{"formula": "MoN2", "sg": "#194", "case": "at 600 K", "xc": "DFT-r2SCAN", "κph [W/m·K]": 60, "isotopically pure lattice thermal conductivity [W/m·K]": 71, "κL at 100 nm grain size [W/m·K]": 31, "lattice heat diffusivity [mm²/s]": 16, "isochoric heat capacity Cv [MJ/(m³ K)]": 3.75, "heat-capacity-weighted anharmonic linewidth-to-frequency ratio in percent": 0.70}
{"formula": "CaBi3O4Br3", "sg": "#107", "xc": "r2SCAN+rVV10", "hole effective mass in the ab plane [m_e]": 3.5, "effective mass of holes in the c direction [m_e]": 44}
{"formula": "bismuth substituted for nitrogen at the interface of Al0.25Ga0.75N grown on GaN(0001)", "case": "0.95×10¹⁴ per cm²", "xc": "DFT-r2SCAN", "segregation energy from bulk GaN [eV]": -0.03, "segregation energy from bulk Al0.25Ga0.75N [eV]": -0.41}
{"formula": "SrLa2O4", "sg": "Fd-3m", "case": "Mg on La's site", "xc": "r2SCAN with HSE06 band edges", "remark": "further charges may be stable", "number of unpaired electrons in the +1 charge state": 0.00, "number of unpaired electrons in the 0 charge state": 1, "number of unpaired electrons in the -1 charge state": 0.00}
{"formula": "10H-ZnS", "case": "Zn monovacancy (V_Zn), site 2b at 1/3 2/3 0.1, in the growth that favours it most", "xc": "r2SCAN with HSE06 band edges", "defect formation energy with EF halfway between the VBM and CBM [eV]": 1.09}
{"formula": "SrSI", "sg": "#12", "xc": "r2SCAN+rVV10", "intralayer electron effective mass [m_e]": 2.3, "electron effective mass for density of states calculations [m_e]": 4.2, "Nc at 300 K [cm^-3]": 2.2e+20, "ΔE to next CB [eV]": 0.66, "mh [m_e]": 1.8, "hole effective mass parallel to the layers [m_e]": 2.1}
{"formula": "Fe3InO6", "sg": "#206", "xc": "r2SCAN+U", "bulk modulus B [GPa]": 197}
{"formula": "Rb2HgCdBr6", "sg": "#12", "xc": "r2SCAN+rVV10", "average Rb Bader charge [e]": 0.87, "average Hg Bader charge [e]": 0.77, "average Cd Bader charge [e]": 1.08, "average Br Bader charge [e]": -0.60}
{"formula": "a-Mo72B28", "xc": "DFT-r2SCAN", "remark": "a learned potential made the glass", "mass density [g/cm3]": 9.06}
{"formula": "CuGaAl2O5", "sg": "#11", "xc": "DFT-r2SCAN", "formation energy from the elements [eV per atom]": -2.50}
{"formula": "CdZn4Te4Se", "sg": "#44", "case": "electron transport", "xc": "r2SCAN+SOC", "maximum power factor per unit relaxation time (PF/τ) for Seebeck magnitudes ≥ 100 μV/K at 600 K [×10¹⁰ W/(m K² s)]": 3.5, "maximum power factor per unit relaxation time (PF/τ) for Seebeck magnitudes ≥ 100 μV/K at 900 K [×10¹⁰ W/(m K² s)]": 7.4}
{"formula": "TlCd3O4", "sg": "#31", "xc": "DFT-r2SCAN", "daylight transmission at 10 nm thickness [%]": 85, "spectral width of the hyperbolic regime [eV]": 0.26, "⟨ε2^inter⟩ (800–2500 nm)": 0.92}
{"formula": "LiTlUS3", "sg": "#63", "xc": "DFT-r2SCAN", "E_hull [meV/atom]": 10, "cohesive energy Ec [eV per atom]": 4.42, "ρ [g/cm3]": 6.08, "formation energy with SOC [eV per atom]": -1.396}
{"formula": "RhPdP", "sg": "#62", "xc": "DFT-r2SCAN", "shear modulus [GPa]": 60.2, "Young modulus [GPa]": 163, "Poisson's coefficient ν": 0.36, "ρ [g/cm3]": 9.65, "bulk modulus [GPa]": 179, "universal anisotropy index (5G_V/GR + KV/KR − 6)": 0.49}
{"formula": "TiTaN2", "sg": "Cm", "xc": "DFT-r2SCAN", "ρ [g/cm3]": 9.91, "ΔE vs. competing phases [meV/atom]": 101, "cohesive energy Ec [eV per atom]": 7.10, "density of states at the Fermi level [per eV per atom]": 0.25}
{"formula": "AuSbTe", "sg": "#15", "case": "electron transport", "xc": "HSE06+SOC", "thermopower at 600 K for a doping level of 1e+18 cm⁻³ [uV/K]": -135, "thermopower at 600 K for a doping level of 1e+19 cm⁻³ [uV/K]": -332, "thermopower at 600 K for a doping level of 1e+20 cm⁻³ [uV/K]": -194, "thermopower at 600 K for a doping level of 1e+21 cm⁻³ [uV/K]": -58}
{"formula": "NaPdPtO4", "sg": "#74", "xc": "DFT-r2SCAN", "effective mass of holes in the c direction [m_e]": 2.6, "hole effective mass along [010] [m_e]": 3.6, "mh* along a [m_e]": 4.3}
{"formula": "Ca3Bi2O6", "sg": "#14", "xc": "DFT-r2SCAN", "net spin moment [μB per atom]": 0.00}
{"formula": "Rb2PrTmS4", "sg": "#10", "xc": "r2SCAN+rVV10 shifted to the HSE06 gap", "remark": "4f levels left out", "photon energy at which the direct absorption coefficient reaches 1 μm⁻¹ [eV]": 3.54, "calculated blueshift of the absorption onset from the bandgap [eV]": 0.43, "photon energy at which the direct absorption coefficient reaches 10 μm⁻¹ [eV]": 3.76, "absorption coefficient at 589 nm from direct transitions [per μm]": 0.00, "ideal solar cell efficiency for a 0.5 μm thick absorber with direct absorption only [%]": 1.4}
{"formula": "MoFe4Ru", "sg": "#216", "xc": "r2SCAN+SOC", "μ_orb of Mo (spins ∥ a) [Bohr magnetons]": -0.046, "μ_orb of Fe (spins ∥ a) [Bohr magnetons]": 0.076, "μ_orb of Ru (spins ∥ a) [Bohr magnetons]": 0.071}
{"formula": "rock-salt EuS", "sg": "#225", "xc": "r2SCANh", "characteristic Debye temperature Θ [K]": 286, "measured": "Debye temperature = 262 K (cubic)"}
{"formula": "SnWO4", "sg": "#14", "case": "positive charge carriers (holes)", "xc": "HSE06+SOC", "thermopower at 900 K for a doping level of 1e+18 cm⁻³ [uV/K]": 754, "thermopower at 900 K for a doping level of 1e+19 cm⁻³ [uV/K]": 555, "thermopower at 900 K for a doping level of 1e+20 cm⁻³ [uV/K]": 357, "thermopower at 900 K for a doping level of 1e+21 cm⁻³ [uV/K]": 158}
{"formula": "MgGaF5", "sg": "#20", "case": "F self-interstitial (F_i)", "xc": "DFT-HSE06", "donor level (+1/0) above Ev [eV]": 1.55, "donor ionization energy (+1/0) [eV]": 6.79, "acceptor ionization energy (0/−1) [eV]": 3.19, "acceptor level (0/−1) below Ec [eV]": 5.14}
{"formula": "Hg4Br5ClI2", "sg": "#42", "xc": "r2SCAN+D3(BJ)", "ρ [g/cm3]": 6.029, "avg. NN distance rNN [Å]": 2.652, "lattice parameter along the a axis [Å]": 8.448, "unit-cell parameter b [Å]": 8.657, "length of lattice vector c [Å]": 22.46, "mean Br–neighbor distance (2 nearest neighbors) [Å]": 2.656}